PBEsol predicts that BaAl2Ga2O7 [P63/m] has a conventional cell volume (Z = 2) of 293.3 Å³ and a volume per atom of 12.22 Å³.

HSE06 predicts that HfNi$_2$Pt$_4$Zr [I4/mmm, #139] has a unit-cell volume of 240.7 Å³ and a number of formula units Z of 2.

r2SCAN+rVV10 gives Rh$_4$Ru$_5$ [I4/mmm, #139] a unit cell volume (18 atoms) of 242.8 Å³.

LDA predicts that HgPb$_2$S$_4$Sn [C2/m, #12] has a unit cell volume (Z = 2) of 368.7 Å³ and a volume per atom of 23.04 Å³.

r2SCAN+D3(BJ) predicts that AuNCO [Cmcm] has a volume of the unit cell of 242.1 Å³ and a number of atoms in the cell of 16.

SevenNet-l3i5 (machine-learned potential) gives Co$_8$NbRu$_4$TiW$_2$ [I4mm, #107] a volume of the conventional unit cell of 409.3 Å³ and a number of formula units Z of 2.

PBEsol gives ordered Mg$_3$PdAl$_{0.5}$Ga$_{0.5}$ [Pmm2, #25] a unit cell volume of 189.2 Å³ and a number of atoms in the cell of 10.

rev-vdW-DF2 gives Sb4Te3 [R-3m] a unit-cell volume (hexagonal axes, 21 atoms) of 678.9 Å³.

LDA gives KAu [Fm-3m] a volume of the unit cell (8 atoms) of 256.0 Å³.

PBEsol predicts that Al$_4$N$_3$P [I$\bar{4}$2m, #121] has a unit-cell volume (16 atoms) of 199.4 Å³ and a volume per atom of 12.46 Å³.

rev-vdW-DF2 predicts that Cl$_4$Hf [P2/c, #13] has a unit-cell volume of 267.1 Å³ and a number of atoms in the cell of 10.

PET-OMat-S (machine-learned potential) gives ordered Sr$_{0.5}$Ca$_{0.5}$O [Pnma, #62] a volume of the conventional unit cell of 260.1 Å³ and a number of atoms in the cell of 16.